DD-RSH-CAM run on Ba₂CaB₂O₆ (C2/m, #12), oxygen vacancy (V_{O}), site 8j at 0.02 0.28 0.27 finished: double donor level (+2/+1) above Ev = 4.17 eV, double donor level (+2/+1) below Ec = 3.64 eV, donor level (+1/0) above Ev = 4.84 eV, donor level (+1/0) below Ec = 2.98 eV, acceptor level (0/−1) above Ev = 7.00 eV, acceptor level (0/−1) below Ec = 0.82 eV
HSE06 hybrid DFT run on Rb₂SiH₂F₄ (C2/m, #12) finished: calculated minimum direct band gap = 8.04 eV, calculated band gap in the presence of spin-orbit coupling = 7.97 eV
HSE06 hybrid DFT run on FeMgGe₂O₆ (C2/c, #15) finished: magnitude of the largest Fe magnetic moment within atomic spheres = 3.47 μB
r²SCAN+rVV10 run on amorphous C-Si-H (31 at.% Si and 26 at.% H, balance C, 2.373 g/cm3) (remark: a learned potential made the glass) finished: pressure = -1.1 GPa
r2SCAN meta-GGA run on Mg8IrCu2 (C2/m) finished: calculated band gap in the presence of spin-orbit coupling = 0.00 eV
r2SCAN meta-GGA run on SrScGa (P4/nmm) finished: formation energy from the elements = -0.46 eV atom⁻¹
r²SCAN with spin–orbit coupling run on ScSbS₃ (P2₁/m, #11) (remark: The undoped crystal's own electrons and holes change the coefficient by 10 μV/K or more up to 10¹⁸ per cm³ at 900 K, and the second set's often at heavier doping and lower temperature too. Those values hang on the gap, and on giving electrons and holes the same relaxation time. r2SCAN usually makes a gap too narrow. HSE06 gives these bands a gap of 1.31 eV) finished: σ/τ (undoped, best-conducting axis, 600 K) = 0.0011 ×10¹⁸ per Ω m s, σ/τ (undoped, best-conducting axis, 900 K) = 0.037 ×10¹⁸ per Ω m s, second-highest principal conductivity over scattering time at 600 K without doping = 0.0010 ×10¹⁸ per Ω m s, second-highest principal conductivity over scattering time at 900 K without doping = 0.032 ×10¹⁸ per Ω m s, σ/τ (no doping, third principal direction, T = 600 K) = 0.00038 ×10¹⁸ per Ω m s, σ/τ (no doping, third principal direction, T = 900 K) = 0.010 ×10¹⁸ per Ω m s
GGA-PBEsol run on Ni2As (Fm-3m), Fe substituting for Ni, 1 in 16 (remark: doubtful) finished: spin polarization near EF = 2.24 %, cell spin magnetic moment = 1.528 μB
r2SCAN meta-GGA run on Fr2NpO4 (I4/mmm) finished: electron effective mass = 2.30 m_0
r²SCAN+rVV10 run on AgCuGa2Te2Se2 (C2) finished: calculated energy gap = 0.60 eV
r²SCAN+rVV10 with HSE06 band edges run on GeSeS (P2₁/c, #14), selenium interstitial (Seᵢ) finished: donor level (+1/0) above Ev = 0.49 eV, donor level (+1/0) below Ec = 2.12 eV
r2SCAN meta-GGA run on antimonous sulfate (R3̄, #148) (remark: without LO-TO splitting) finished: ω_max(Γ) = 1265 cm^-1
SCAN+rVV10 run on Cs2Rb2CdP2 (R-3m) finished: formation energy from the elements = -0.45 eV atom⁻¹
r2SCAN meta-GGA run on PdRh₄Sr₂Sb₃ (P4̄m2, #115) finished: L* value = 77, a* value = -2, CIELAB b* = 4, CIELAB chroma C* = 5
r²SCAN+U run on FeTl₂P₂O₆ (C2/m, #12) finished: net spin moment = 0.00 Bohr magnetons per atom
r²SCAN+rVV10 with HSE06 band edges run on orthorhombic ScAlN₂(010) [wurtzite (10-10)]/tetragonal SnO₂(100) interface finished: valence-band edge of the film above that of the substrate = 1.55 eV, conduction-band edge of the film above that of the substrate = 2.91 eV